{"formula": "AlPt3", "sg": "I4/mcm", "case": "Fe replacing Al, sublattice concentration 1/8", "xc": "DFT-PBEsol", "DOS within ~0.4 eV of EF [states/eV per atom]": 0.582, "spin polarization near the Fermi level [%]": 0.81, "max. atomic spin moment ms [μ_B]": 3.387}
{"formula": "ordered TaWS0.5Se3.5", "sg": "Pm", "case": "In replacing W (next to 2 S and 4 Se), sublattice concentration 1/8", "xc": "DFT-r2SCAN", "DOS within ~0.4 eV of EF [states/eV per atom]": 0.366}